Calculated properties

Task: estimate the PBEsol+DMFT result for tetragonal Co₅FeGa₂ [I4/mmm].
Answer: largest screened d-shell local moment in the paramagnetic phase 2.497 Bohr magnetons and maximum instantaneous local moment of a d shell 2.737 Bohr magnetons

Task: estimate the PBEsol+DMFT result for orthorhombic Co₂Ni₃Pd₂ [Imm2].
Answer: largest screened d-shell local moment in the paramagnetic phase 1.666 Bohr magnetons and maximum instantaneous local moment of a d shell 1.898 Bohr magnetons

Q: What does PBEsol+DMFT give for orthorhombic Cu₂Fe [Fmmm] ((001) biaxial strain, ε = +1.5%) (remark: not the ground state)?
A: The largest screened d-shell local moment in the paramagnetic phase is 2.117 Bohr magnetons and the maximum instantaneous local moment of a d shell is 2.485 Bohr magnetons.

Task: estimate the PBEsol+DMFT result for cubic Pd₄PtZr [F4̄3m].
Answer: largest screened d-shell local moment in the paramagnetic phase 0.044 Bohr magnetons, maximum instantaneous local moment of a d shell 0.743 Bohr magnetons and ratio of the quasiparticle effective mass to the band mass 1.058